Calculated properties

Formula  Space group  Theory  Result
Sn2InLa  P4/mmm  r²SCAN  shortest In–Sn distance 3.38 Å; shortest La–Sn distance 3.38 Å
NpPtNi2O8  Cmmm  r2SCAN+U  shortest Pt–O distance 1.92 Å; shortest Np–O distance 1.97 Å; shortest Ni–O distance 1.98 Å
PuAgKBr6  P-31c  r2SCAN+rVV10  shortest Pu–Br distance 2.77 Å; shortest Ag–Br distance 2.85 Å; shortest K–Br distance 3.20 Å
VNbSe4  P2/m  r2SCAN+rVV10  shortest V–Se distance 2.52 Å; shortest Nb–Se distance 2.58 Å
Ag5Ge  Cmmm  r²SCAN  nearest-neighbour Ag–Ag distance 2.87 Å; shortest Ag–Ge distance 2.88 Å
Mn4ZnSe8  F-43m  r²SCAN  shortest Zn–Se distance 2.43 Å; shortest Mn–Se distance 2.50 Å
Ca2PdAl3  P63/mmc  r²SCAN  shortest Pd–Al distance 2.73 Å; shortest Ca–Al distance 3.20 Å
Ni5B3  I4/mcm  r²SCAN  nearest-neighbour B–B distance 1.79 Å; shortest Ni–B distance 2.05 Å
Ba5As2  C2/c  r2SCAN+rVV10  shortest Ba–As distance 3.29 Å
IrCuKBr6  C2  r2SCAN+rVV10  shortest Cu–Br distance 2.48 Å; shortest Ir–Br distance 2.48 Å; shortest K–Br distance 3.20 Å
C15H15ClN2O3  P-1  r2SCAN+rVV10  shortest H–N distance 1.03 Å; shortest C–H distance 1.08 Å; shortest C–O distance 1.21 Å; shortest C–N distance 1.34 Å; nearest-neighbour C–C distance 1.38 Å; shortest C–Cl distance 1.73 Å
Y3Cu2Sn4  C2/m  r²SCAN  shortest Cu–Sn distance 2.50 Å; shortest Y–Cu distance 2.98 Å